Within r²SCAN+SOC, mobile electrons in monoclinic Cu₂HgSiTe₃S (space group Cm) (remark: The undoped crystal's own electrons and holes change the coefficient by 10 μV/K or more up to 10¹⁹ per cm³ at 600 K and up to 10¹⁹ at 900 K, and the second set's often at heavier doping and lower temperature too. Those values hang on the gap, and on giving electrons and holes the same relaxation time. r2SCAN usually makes a gap too narrow. HSE06 gives these bands a gap of 0.70 eV) is found to have a maximum power factor divided by relaxation time at room temperature of 3.2 ×10¹⁰ W/(m K² s), a maximum power factor divided by relaxation time at 600 K of 12 ×10¹⁰ W/(m K² s) and a maximum power factor divided by relaxation time at 900 K of 25 ×10¹⁰ W/(m K² s).